Simulation summary

Task: estimate the r2SCAN meta-GGA result for tetragonal magnesium gallium rhodium oxide (MgGaRhO4) (space group P4_122).
Answer: bulk modulus B 201 GPa

Q: What does r2SCAN meta-GGA give for monoclinic ordered BaIn0.5Ga1.5 (space group Cm)?
A: The bulk modulus B is 37 GPa.

Task: estimate the r2SCAN+rVV10 result for orthorhombic sodium manganese sulfide (Na2MnS2) (space group Ibam).
Answer: bulk modulus B 37 GPa

Q: What does r2SCAN+U give for monoclinic barium iron vanadium oxide (Ba2FeV2O9) (space group P2_1/m)?
A: The bulk modulus B is 56 GPa.